Calculated properties

With MACE-MPA-0 (machine-learned potential), we obtain for body-centered cubic Ag an energy relative to the fcc structure of 24.09 meV/atom.